Task: estimate the r2SCAN result for SmIrSi3 in I4mm (remark: 4f levels left out).
Answer: E_hull 0.0 meV atom⁻¹, DOS at E_F 0.26 per eV per atom, γ_band 3.10 mJ/(mol K²), theoretical density 8.15 g/cm³ and ΔE_f with SOC -0.852 eV atom⁻¹

Task: estimate the r²SCAN+rVV10 result for a-Si0.81Al0.12Y0.07OxNy (N/(N+O) = 0.66) (remark: a learned potential made the glass).
Answer: vibrational entropy S_vib at room temperature 1.41 k_B per atom and zero-point vibrational energy (ZPVE) 105 meV atom⁻¹

Task: estimate the r²SCAN+rVV10 result for La7AgBr12 in R-3, rhombohedral.
Answer: E_hull 66 meV atom⁻¹, cohesive energy (E_coh) 4.36 eV atom⁻¹, DOS at E_F 0.18 per eV per atom, γ_band 8.6 mJ/(mol K²) and theoretical density 5.01 g/cm³

Task: estimate the r2SCAN result for Na3Sc2PaSe6 in C2/m, monoclinic.
Answer: E_hull 23 meV atom⁻¹, cohesive energy (E_coh) 4.46 eV atom⁻¹, DOS at E_F 0.51 per eV per atom, γ_band 14.4 mJ/(mol K²), theoretical density 4.94 g/cm³ and ΔE_f with SOC -1.719 eV atom⁻¹

Q: What does PBEsol+DMFT give for CoPtSe4 in C2/m, monoclinic?
A: The electronic specific-heat coefficient γ is 3.822 mJ/(mol K²).

Q: What does r2SCAN give for BaSrAgGe3 in Fmmm?
A: The E_hull is 12 meV atom⁻¹, the cohesive energy (E_coh) is 3.66 eV atom⁻¹, the DOS at E_F is 0.19 per eV per atom, the γ_band is 2.64 mJ/(mol K²) and the theoretical density is 5.71 g/cm³.

Q: What does PBEsol+DMFT give for CaRu2SiGe in I4mm, tetragonal?
A: The electronic specific-heat coefficient γ is 4.335 mJ/(mol K²).

Task: estimate the r²SCAN+rVV10 result for GeSb2Te4 in R3m, rhombohedral.
Answer: lattice vibrational entropy at 50 K 65.1 J/(mol K), lattice vibrational entropy at 100 K 153.3 J/(mol K), lattice vibrational entropy at 200 K 263.9 J/(mol K), lattice vibrational entropy at 298 K 331.8 J/(mol K), lattice vibrational entropy at 600 K 452.9 J/(mol K) and lattice vibrational entropy at 1000 K 541.8 J/(mol K)
When GeSb2Te4 (layered tetradymite-like, R-3m) is measured, the standard entropy is 308.25 J/(mol K) (298 K, silver-saturated, extrapolated from 455-505 K, EMF of galvanic cells).

Q: What does r2SCAN give for Hf3Ru2Cu in P4/mmm, tetragonal?
A: The E_hull is 34 meV atom⁻¹, the cohesive energy (E_coh) is 6.53 eV atom⁻¹, the DOS at E_F is 0.48 per eV per atom, the γ_band is 6.72 mJ/(mol K²), the theoretical density is 13.17 g/cm³ and the ΔE_f with SOC is -0.609 eV atom⁻¹.

Task: estimate the r2SCAN result for La4Cu4O4SeS3 in P4mm, tetragonal.
Answer: C_V,m at 50 K 120 J/(mol K), C_V,m at 100 K 229 J/(mol K), C_V,m at 200 K 326 J/(mol K), C_V,m at 298 K 360 J/(mol K), C_V,m at 600 K 389 J/(mol K) and C_V,m at 1000 K 395 J/(mol K)

Q: What does r2SCAN give for Gd2IrPb in P4/mmm, tetragonal?
A: The E_hull is 59 meV atom⁻¹, the cohesive energy (E_coh) is 5.20 eV atom⁻¹, the DOS at E_F is 0.47 per eV per atom, the γ_band is 4.40 mJ/(mol K²), the theoretical density is 12.06 g/cm³ and the ΔE_f with SOC is -0.705 eV atom⁻¹.

Q: What does r2SCAN give for CuSb3(PO4)6 in R3?
A: The C_V,m at 50 K is 71 J/(mol K), the C_V,m at 100 K is 204 J/(mol K), the C_V,m at 200 K is 411 J/(mol K), the C_V,m at 298 K is 541 J/(mol K), the C_V,m at 600 K is 724 J/(mol K) and the C_V,m at 1000 K is 796 J/(mol K).

Q: What does PBEsol+DMFT give for LaYCoNiSe6 in R3, rhombohedral?
A: The electronic specific-heat coefficient γ is 23.12 mJ/(mol K²).

Task: estimate the r2SCAN result for LaNiRhAl2 in P4/nmm, tetragonal.
Answer: E_hull 48 meV atom⁻¹, cohesive energy (E_coh) 4.98 eV atom⁻¹, DOS at E_F 0.54 per eV per atom, γ_band 6.40 mJ/(mol K²) and theoretical density 6.48 g/cm³

Q: What does r2SCAN give for HoCrB4 in Pbam, orthorhombic?
A: The E_hull is 0.0 meV atom⁻¹, the DOS at E_F is 0.04 per eV per atom, the γ_band is 0.54 mJ/(mol K²), the theoretical density is 7.42 g/cm³ and the total magnetic moment without the 4f contribution is 0.00 μB per formula unit.

Q: What does r2SCAN give for cubic BaNbO3?
A: The lattice vibrational entropy at 50 K is 7.5 J/(mol K), the lattice vibrational entropy at 100 K is 28.0 J/(mol K), the lattice vibrational entropy at 200 K is 72.0 J/(mol K), the lattice vibrational entropy at 298 K is 109.0 J/(mol K), the lattice vibrational entropy at 600 K is 187.0 J/(mol K) and the lattice vibrational entropy at 1000 K is 248.5 J/(mol K).

Task: estimate the r2SCAN result for Ni3Sn with Fe on 4 of 18 Ni sites (remark: it fails the test of stability).
Answer: ΔV/V on formation from the elements -13.42 %, formation enthalpy -0.0936 eV/atom and reaction energy for formation from competing phases 0.1141 eV/atom

Q: What does PBEsol+DMFT give for Ti3RuCN3 in Pmm2, orthorhombic?
A: The electronic specific-heat coefficient γ is 5.552 mJ/(mol K²).

Task: estimate the PBEsol+DMFT result for CoAlGe in I-4m2, tetragonal.
Answer: electronic specific-heat coefficient γ 5.772 mJ/(mol K²)

Q: What does PBEsol+DMFT give for TaFeGe(010) in Pnma, orthorhombic (5.7 Å thin film)?
A: The electronic specific-heat coefficient γ is 7.161 mJ/(mol K²).

Q: What does PBEsol+DMFT give for MnP-type PdSi in Pnma, orthorhombic (+1.5% strain applied along the [010] axis)?
A: The electronic specific-heat coefficient γ is 1.078 mJ/(mol K²).

Task: estimate the PBEsol+DMFT result for fluorite-type CoSi2 (-1% (001) biaxial strain).
Answer: electronic specific-heat coefficient γ 2.580 mJ/(mol K²)
As measured, unstrained CoSi2 (Fm-3m) has a Sommerfeld coefficient of 3.69 mJ/(mol K²) (low-temperature specific heat).

Q: What does r²SCAN+rVV10 give for Cu2GaSnTe4 in I-42m, tetragonal?
A: The E_hull is 75 meV atom⁻¹, the cohesive energy (E_coh) is 3.28 eV atom⁻¹, the DOS at E_F is 0.32 per eV per atom, the γ_band is 6.08 mJ/(mol K²), the theoretical density is 5.88 g/cm³ and the ΔE_f with SOC is -0.175 eV atom⁻¹.

Task: estimate the PET-OMAD-S (machine-learned potential) result for PtAs2 in C2/c.
Answer: frequency of the lowest Γ-point optical mode (negative values denote imaginary frequencies) 54.78 cm⁻¹, isotropically averaged linear thermal expansion coefficient (TEC) at room temperature 5.036 ppm/°C, Grüneisen coefficient at a temperature of 300 K 0.606, C_P(T = 300 K) 69.99 J/(mol K) and S(298.15 K) 101.70 J/(mol K)

Task: estimate the r2SCAN result for Y2Ni3GaSn4 in P-4m2.
Answer: E_hull 106 meV atom⁻¹, cohesive energy (E_coh) 4.26 eV atom⁻¹, DOS at E_F 0.36 per eV per atom, γ_band 8.5 mJ/(mol K²), theoretical density 7.57 g/cm³ and ΔE_f with SOC -0.454 eV atom⁻¹

Q: What does r2SCAN give for Ti4Ru3Zn in Pmmm, orthorhombic?
A: The E_hull is 31 meV atom⁻¹, the cohesive energy (E_coh) is 5.55 eV atom⁻¹, the DOS at E_F is 0.31 per eV per atom, the γ_band is 5.92 mJ/(mol K²) and the theoretical density is 7.96 g/cm³.

Q: What does r2SCAN give for Ca2AgGa7 in P4mm?
A: The E_hull is 3 meV atom⁻¹, the cohesive energy (E_coh) is 3.10 eV atom⁻¹, the DOS at E_F is 0.22 per eV per atom, the γ_band is 5.1 mJ/(mol K²) and the theoretical density is 5.67 g/cm³.

Task: estimate the PBEsol+DMFT result for TiVIr6 in P-6m2, hexagonal (P = 5 GPa).
Answer: electronic specific-heat coefficient γ 10.712 mJ/(mol K²)

Task: estimate the r2SCAN result for CaLaMg4Pt2 in Amm2, orthorhombic.
Answer: E_hull 7 meV atom⁻¹, cohesive energy (E_coh) 3.74 eV atom⁻¹, DOS at E_F 0.59 per eV per atom, γ_band 11.04 mJ/(mol K²), theoretical density 5.99 g/cm³ and ΔE_f with SOC -0.694 eV atom⁻¹

Q: What does r2SCAN give for Ni2RhGe in Fmmm?
A: The E_hull is 57 meV atom⁻¹, the cohesive energy (E_coh) is 4.92 eV atom⁻¹, the DOS at E_F is 0.52 per eV per atom, the γ_band is 4.92 mJ/(mol K²) and the theoretical density is 10.02 g/cm³.

Task: estimate the PBEsol+DMFT result for Fe3B2 in P4/mbm, tetragonal.
Answer: electronic specific-heat coefficient γ 81.15 mJ/(mol K²)

Task: estimate the r2SCAN result for YFe4B4 in P4_2/n, tetragonal.
Answer: E_hull 40 meV atom⁻¹, cohesive energy (E_coh) 5.63 eV atom⁻¹, DOS at E_F 0.39 per eV per atom, γ_band 8.28 mJ/(mol K²) and theoretical density 6.24 g/cm³